Calculated properties

Q: What does r2SCAN give for AsAuGe (space group C2)?
A: The highest polar longitudinal optical phonon frequency is 260 1/cm.

Q: What does HSE12s give for AlInPt (space group P4/nmm) ((1+1) SL)?
A: The calculated E_gap is 0.00 eV.

Task: estimate the r2SCAN+U result for AgPdCrO4 (space group Imma).
Answer: one-dimensional r.m.s. amplitude of vibration of silver atoms at 298 K 0.100 Å, one-dimensional r.m.s. amplitude of vibration of palladium atoms at 298 K 0.063 Å, one-dimensional r.m.s. amplitude of vibration of chromium atoms at 298 K 0.068 Å and one-dimensional r.m.s. amplitude of vibration of oxygen atoms at 298 K 0.078 Å

Q: What does r2SCAN+rVV10 give for PtIr2Te6 (space group C2/m)?
A: The plasma energy is 2.87 eV, the rms electron group velocity at E_F is 4.86 ×10⁵ m/s, the ρλ is 31.6 ×10⁻¹⁶ Ω m², the lowest free-carrier plasma energy is 2.14 eV, the plasma frequency along the direction where it is highest is 3.43 eV and the figure of merit ρλ along the optimal transport axis is 23.2 ×10⁻¹⁶ Ω m².

Q: What does r2SCAN+rVV10 give for La6As2TeS3 (space group C2/m)?
A: The ε_2 at 0.5 eV excluding the intraband (Drude) term is 43, the ε_2 at 0.75 eV excluding the intraband (Drude) term is 12, the ε_2 at 1 eV excluding the intraband (Drude) term is 4.4, the ε_2 at 1.25 eV excluding the intraband (Drude) term is 2.3, the ε_2 at 1.5 eV excluding the intraband (Drude) term is 1.5 and the ε_2 at 2 eV excluding the intraband (Drude) term is 1.5.

Task: estimate the r2SCAN+rVV10 result for K2PaS4Y (space group P2/m).
Answer: plasma energy 0.50 eV, rms electron group velocity at E_F 1.06 ×10⁵ m/s, ρλ 259 ×10⁻¹⁶ Ω m², lowest free-carrier plasma energy 0.20 eV, plasma frequency along the direction where it is highest 0.61 eV and figure of merit ρλ along the optimal transport axis 181 ×10⁻¹⁶ Ω m²

Task: estimate the r2SCAN result for the 99Ru Mössbauer spectrum of Ir6RuW (space group P4/mmm).
Answer: Ru isomer shift δ (vs. Ru metal) -0.25 mm/s, signed quadrupole coupling constant (QCC) of Ru 0.10 mm/s, Ru-site V_zz 1.30 ×10²¹ V/m² and quadrupole asymmetry parameter for ruthenium 0.00

Q: What does r2SCAN give for Zr4NiSi (space group I422)?
A: The stiffness matrix element C11 is 177 GPa, the stiffness matrix element C12 is 106 GPa, the stiffness matrix element C13 is 105 GPa, the stiffness matrix element C33 is 131 GPa, the stiffness matrix element C44 is 56.1 GPa and the stiffness matrix element C66 is 19.2 GPa.

Task: estimate the r2SCAN result for AgAu2Zn2 (space group C2/m).
Answer: stiffness matrix element C44 44.2 GPa, stiffness matrix element C55 28.3 GPa, stiffness matrix element C66 49.0 GPa, stiffness matrix element C15 17.0 GPa, stiffness matrix element C25 -5.1 GPa and stiffness matrix element C35 -6.2 GPa

Q: What does r2SCAN give for Au2IrLa4Rh (space group P2/m)?
A: The formation enthalpy is -0.84 eV atom⁻¹.

Task: estimate the r2SCAN+SOC result for holes in HK (space group Fm-3m).
Answer: highest power factor normalised by the relaxation time at room temperature 54 ×10¹⁰ W/(m K² s), highest power factor normalised by the relaxation time at 600 K 85 ×10¹⁰ W/(m K² s) and highest power factor normalised by the relaxation time at 900 K 92 ×10¹⁰ W/(m K² s)

Task: estimate the r2SCAN result for KSc(SeO3)2 (space group P63mc).
Answer: shortest Se–O bond length 1.70 Å, shortest Sc–O bond length 2.08 Å and shortest K–O bond length 2.97 Å